DFT results

| compound | space group | system | method | result |
|---|---|---|---|---|
| cubic BAs | - | -1.6% (111) biaxial strain | GFN1-xTB (tight binding) | hole mass (harmonic mean over directions) 0.212 m_e; energy relative to the unstrained cell 8.721 meV/atom; mean in-plane stress, positive in tension -6.911 GPa |
| SrMg$_{2}$N$_{2}$ | P$\bar{3}$m1 | - | GGA-PBEsol | hole mass (harmonic mean over directions) 0.479 m_e |